DFT results

r²SCAN predicts that hafnium tin bismuth antimonide (Hf2SnBiSb2) (Cm, No. 8) has an average distance from Sb to its 5 nearest neighbors of 3.034 Å and an average distance from Bi to its 5 nearest neighbors of 3.009 Å.